Cu4S3O [I-42m], at 2.5 GPa
functional: PBEsol+DMFT
electronic specific heat coefficient: 7.080 mJ/(mol K²)